Formula; Symmetry; Functional; Remark; Energy relative to the Pmma structure [meV/atom]
NbPt; Pm-3m; vdW-DF-cx; doubtful: it includes the strain energy of another functional's geometry; 381.1